Computed values

According to r2SCAN, trigonal Tl2Ni3PdSe6 (P-3m1, trigonal) has a mean Bader basin volume (Tl) of 28.1 Å³, a mean Bader basin volume (Ni) of 12.2 Å³, a mean Bader basin volume (Pd) of 16.1 Å³ and a mean Bader basin volume (Se) of 26.3 Å³. At the r2SCAN+SOC level, tetragonal MgCo2Ga (P4/mmm, tetragonal) shows an orbital moments (spins along a, Co) of 0.083 μB. According to r2SCAN+rVV10 with HSE06 band edges, P-3m1 La2O2S(0001) on P-3m1 MgBe2N2(0001) has a valence offset (film less substrate) of -1.33 eV and a conduction offset (film less substrate) of -2.67 eV. According to r2SCAN+rVV10, monoclinic C3H4N4Na2O7 (C2/c, monoclinic) has a bulk over shear modulus of 2.69, a longitudinal sound speed of 4.71 km/s, a transverse sound speed of 2.35 km/s, a mean sound speed of 2.64 km/s, a Debye temperature of 361 K and a minimum lattice thermal conductivity of 1.1 W/(m K). At the r2SCAN level, cubic Ba2MnNbS6 (Fm-3m, cubic) shows a nearest neighbours (Mn–S) of 2.42 Å, a nearest neighbours (Nb–S) of 2.43 Å and a nearest neighbours (Ba–S) of 3.43 Å. At the r2SCAN level, cubic MnNiRuGa (F-43m, cubic) shows a nearest neighbours (Mn–Ni) of 2.55 Å, a nearest neighbours (Mn–Ru) of 2.55 Å and a nearest neighbours (Ni–Ga) of 2.55 Å. According to HSE06, the (11-20) facet of rhombohedral Cu7Al (R-3m, rhombohedral) (5.2 Å thick layer) (remark: doubtful: it includes the strain energy of another functional's geometry) has a surface energy of 1.4 J/m2. At the r2SCAN+rVV10 level, orthorhombic Ca3Rh (Cmcm, orthorhombic) shows a width of hyperbolic range of 0.00 eV and a mean interband ε2 from 800 to 2500 nm of 29.